First-principles data

When calcium selenate (I41/amd, tetragonal) is calculated with PET-OMAD-S (machine-learned potential), the lowest zone-center optical phonon frequency (negative if imaginary) is 58.93 cm^-1, the average lattice thermal conductivity at 300 K is 4.918 W/(m·K), the κ_ph(300 K) perpendicular to the c axis is 4.145 W/(m·K), the c-axis κ_lat at 300 K is 6.465 W/(m·K) and the lattice thermal conductivity (κ_xx + κ_yy + κ_zz)/3 at 300 K with one isotope per element is 4.958 W/(m·K).
We ran rVV10 on CH3Cl (Cmc21, orthorhombic) (pressure: 1.5 GPa) and found that its mean atomic volume is 10 Å³/atom.
When KNaMoF6 (P-31c, trigonal) is calculated with r2SCAN+U, the mean atomic volume is 17 Å³/atom.
When the (10-1) surface of KCeGeSe4 (P21) (ending in Ce over Se, from the bulk band edges) is calculated with r2SCAN+rVV10, the surface electron affinity χ is 3.2 eV.
When CrFeAs (F-43m, cubic) is calculated with r²SCAN, the shear elastic modulus is 49.6 GPa, the modulus of elasticity in tension is 122 GPa, the ν is 0.23, the ρ is 6.67 g cm⁻³, the K is 74.7 GPa and the A_U is 0.09.
We ran DD-RSH-CAM on a Sr(Cs) center in CsOH·2H2O (Pca21, orthorhombic) (4a position with (x, y, z) = (0.15, 0.4, 0.39)) and found that its E(+1/0) - E_VBM is 8.11 eV, its E_CBM - E(+1/0) is 1.31 eV, its E(0/-1) - E_VBM is 8.39 eV and its E_CBM - E(0/-1) is 1.03 eV.
We ran WC on a neutral V(Au) center (12-fold site) in Au8AgIn2 (Immm, orthorhombic) (33-atom host supercell, chemical potentials taken from the elemental phases) (remark: doubtful: it includes the strain energy of another functional's geometry) and found that its defect formation enthalpy ΔH_f is 1.0 eV.
We ran r²SCAN on Li2LaPuF8 (I-4, tetragonal) and found that its electron effective mass m_n* (density of states) is 34 m0, its conduction-band effective DOS at 300 K is 4.9e+21 cm⁻³, its gap to the next-higher conduction band in the same spin channel is 0.13 eV, its absolute energy difference between the majority- and minority-spin conduction band edges is 1.57 eV, its density of states effective mass of holes is 35 m0 and its effective DOS N_v (T = 300 K) is 5.1e+21 cm⁻³.
When a Ni(Al) center in non-crystalline Al2O3 is calculated with HSE (remark: this method failed its lab check; a learned potential made the glass), the σ[ε(+1/0)] over sites, level referenced to the VBM is 0.46 eV, the σ[ε(0/-1)] over sites, level referenced to the VBM is 0.31 eV and the σ[ε(-1/-2)] over sites, level referenced to the VBM is 0.21 eV.
When Na on K's site in K5Na3Mo4O16 (P1) (site 1a at 0 0 0, in the growth that favours it most) is calculated with r2SCAN with HSE06 band edges (remark: further charges may be stable), the formation energy with the Fermi level at midgap is 0.14 eV.
We ran r2SCAN+rVV10 on K7O2ICl2 (I4/mmm, tetragonal) and found that its energy above hull (E_hull) is 23 meV/atom, its E_coh is 3.00 eV atom⁻¹, its ρ is 2.41 g cm⁻³ and its SOC-corrected formation energy is -1.641 eV atom⁻¹.
We ran HSE on Cs2SbOCl5 (I4mm, tetragonal) (remark: without LO-TO splitting) and found that its ω_max(Γ) is 785 cm^-1.